Calculated properties

We ran r2SCAN+rVV10 on Ge2CSn3Si2 (#8) (remark: doubtful: it includes the strain energy of another functional's geometry) and found that its E_form is 0.28 eV/atom.
We ran DFT-r2SCAN on In3IrBa (#107) and found that its orbital-resolved DOS at EF for Ba 5d (eV⁻¹ per Ba atom) is 0.62, its orbital-resolved DOS at EF for Ir 5d (eV⁻¹ per Ir atom) is 0.73, its orbital-resolved DOS at EF for In 5s (eV⁻¹ per In atom) is 0.056 and its orbital-resolved DOS at EF for In 5p (eV⁻¹ per In atom) is 0.48.
When YBaSi4N7 (#186) is calculated with DFT-r2SCAN, the strongest IR peak position is 787 1/cm, the IR intensity of the most intense mode is 3680 km/mol, the summed IR intensity ΣI_IR is 16606 km/mol and the maximum polar LO phonon wavenumber is 1055 1/cm.
When Nb2NiTe5 (Cmcm) is calculated with r2SCAN+rVV10, the density of states at the Fermi energy is 0.24 per eV per atom.
When TaF4 (I4/mmm) (-3% biaxial strain in the (001) plane) is calculated with r2SCAN+D3(BJ), the lowest Γ-point phonon frequency excluding acoustic modes (imaginary reported as negative) is 115.8 1/cm.
When WYCa2O6 (#14) is calculated with r2SCAN+U, the Y 4d electron count per atom (filled states) is 1.3, the centre of gravity of the occupied Y 4d states with respect to the top of the valence band is -4.88 eV, the W 5d electron count per atom (filled states) is 3.2, the centre of gravity of the occupied W 5d states with respect to the top of the valence band is -5.50 eV, the O 2p electron count per atom (filled states) is 5.1 and the centre of gravity of the occupied O 2p states with respect to the top of the valence band is -4.31 eV.
When a two-dimensional crystal of ordered SnS1.6Se0.4 (#12) (2 layers) is calculated with PET-MAD-S 1.6+D3(BJ) (machine-learned potential), the cleavage energy Ecl is 0.32 J/m².
When Pd2GdGe2 (#139) is calculated with DFT-r2SCAN, the plasma energy ħω_p is 4.82 eV, the √⟨v_F²⟩ is 5.90 ×10⁵ m/s, the ρλ is 13.4 ×10⁻¹⁶ Ω m², the lowest plasma frequency ωp is 4.06 eV, the plasma frequency along the direction where it is highest is 6.07 eV and the ρλ product along the best axis is 9.10 ×10⁻¹⁶ Ω m².
We ran DFT-r2SCAN on ordered ZnSe0.5S0.5 (#160) and found that its Zn 3d electron count per atom (filled states) is 10, its centre of gravity of the occupied Zn 3d states with respect to the top of the valence band is -6.44 eV, its Se 4p electron count per atom (filled states) is 5.2, its centre of gravity of the occupied Se 4p states with respect to the top of the valence band is -2.46 eV, its S 3p electron count per atom (filled states) is 5.2 and its centre of gravity of the occupied S 3p states with respect to the top of the valence band is -2.97 eV.
We ran r2SCAN+U on nickel(IV) oxide (#141) and found that its net spin moment is 0.00 μB/atom.
We ran DFT-r2SCAN on Ga2Ni4Sc (#69) and found that its density of states at the Fermi energy is 0.76 per eV per atom.
When a-SiBOxNy (Si:B = 80:20, O:N = 28:72) is calculated with r2SCAN with HSE06's shift (remark: a learned potential made the glass), the calculated optical band gap (Tauc) is 4.487 eV and the refractive index at 633 nm is 1.883.
We ran strained cells' levels (r2SCAN, without spin-orbit coupling) on tantalum(IV) iodide (#12) and found that its hole deformation potential Ξh is 2.6 eV.
When zinc replacing nickel (ZnNi) in CuNi3Co3 (#176) (1 in 12) is calculated with DFT-PBEsol, the density of electronic states g(E) within roughly 0.4 eV on either side of the Fermi level is 1.122 states/eV per atom, the spin polarization around the Fermi energy is -65.76 %, the total spin moment ms of the cell is 25.98 Bohr magnetons and the maximum spin magnetic moment on a single atom is 1.706 Bohr magnetons.
When Ba2SrCaTe4 (Cmmm) is calculated with PBEsol+D3(BJ) (remark: doubtful), the average electron effective mass is 0.29 mₑ.
Experimentally, CoZrSb (F-43m) has a Young's modulus of 207 GPa (half-Heusler, polycrystal, spark plasma sintered, PEM). When half-Heusler CoZrSb is calculated with r2SCAN+D3, the modulus of elasticity in shear (isotropic) is 89.6 GPa, the orientation-averaged Young's modulus is 225 GPa, the Poisson's ratio of a randomly oriented polycrystal is 0.253, the elastic modulus C11 is 305 GPa, the elastic modulus C12 is 74.6 GPa and the elastic modulus C13 is 74.6 GPa.